First-principles data

DFT-r2SCAN run on monoclinic NiCoMnSe3 [Cc, #9] finished: density ρ = 5.19 g/cm3, E_coh per atom = 3.84 eV/atom
DFT-r2SCAN run on orthorhombic LiCaCd [Pnma, #62] finished: flat-surface solar absorptance = 20 %, plasmonic quality factor −ε1/ε2 at 633 nm = 1.98, spectral reflectance at 633 nm = 80 %, visible light transmission (VLT) at 10 nm film thickness = 49 %, polarization contrast in reflectance at 633 nm = 6 points, principal plasma energy ratio ħω_p,mid/ħω_p,max = 0.90
r2SCAN+U run on CdCo4VO8 [Cm] finished: density ρ = 6.06 g/cm3, E_compound − E_competing phases = 106 meV/atom
DFT-PBE run on rock-salt LiCl [Fm-3m, #225] finished: directional harmonic mean hole mass ⟨1/mh*⟩⁻¹ = 1.188 m_0
HSE06+D3 run on tetragonal NaGaSe2 [I4/mcm, #140] finished: calculated band gap Eg = 2.59 eV
DFT-PBEsol run on Na2LiBiO4 [P2/m] finished: Fröhlich coupling constant for electrons = 1.78, Eb of the large electron polaron = 94.5 meV, Fröhlich αh = 6.63, clamped-ion dielectric constant ε∞ for polaron modeling = 4.06, static dielectric constant ε0 in the Fröhlich polaron model = 15.5, ⟨ħω_LO⟩ = 52 meV
DFT-r2SCAN run on Ba3Al4Si2 [P-62m] finished: ΔEf = -0.41 eV/atom
DFT-PBE run on rhombohedral WNbC [R3m, #160] finished: density of electronic states g(E) within roughly 0.2 eV on either side of the Fermi level = 0.609 states/eV per atom, mean magnitude of the group velocity on the Fermi surface = 4.843 10⁵ m/s